Calculated properties

compound	space group	method	result
GaPb	P63/mmc	PET-OMat-S (machine-learned potential)	unit cell volume (4 atoms) 109.7 Å³
yttrium tantalum selenide (YTaSe4)	C2/c, No. 15	DFT (PBEsol)	conventional cell volume (Z = 4) 574.1 Å³; volume per atom 23.92 Å³
cobalt iron boride (CoFeB2)	Amm2, No. 38	DFT (PBEsol)	cell volume 61.04 Å³; number of atoms in the cell 8
GaAlAsSb	R3m, No. 160	DFT (PBEsol)	cell volume (hexagonal axes) 310.5 Å³; number of formula units Z 3
potassium lithium neptunium selenide (KLiNpSe3)	P21/m, No. 11	r²SCAN+rVV10	unit-cell volume (Z = 2) 336.7 Å³; volume per atom 28.06 Å³
lithium cobalt manganese nitride (Li4CoMn2N3)	C2, No. 5	r²SCAN+rVV10	conventional cell volume 240.2 Å³; number of atoms in the cell 20; volume per atom 12.01 Å³
Co(IO3)2·4H2O	P21/c, No. 14	r²SCAN+rVV10	unit cell volume 430.9 Å³; number of atoms in the cell 42; volume per atom 10.26 Å³
Ti2V2Mo	C2/m	r2SCAN meta-GGA	conventional cell volume 152.7 Å³; number of atoms in the cell 10; volume per atom 15.27 Å³
barium copper tin selenide (BaCu2SnSe4)	Ama2, No. 40	DFT (PBE)	unit-cell volume 881.4 Å³; number of atoms in the cell 32; volume per atom 27.54 Å³
potassium cadmium tin sulfide (K2CdSnS4)	I-4, No. 82	r²SCAN+D3(BJ)-ATM	unit-cell volume 450.0 Å³; number of formula units Z 2; volume per atom 28.12 Å³
defect chalcopyrite CdGa2Te4	-	PBE+D3	conventional cell volume (Z = 2) 455.2 Å³
SbAlPAs	R3m, No. 160	DFT (PBE)	conventional cell volume (hexagonal axes) 647.2 Å³; number of atoms in the cell 24; volume per atom 26.97 Å³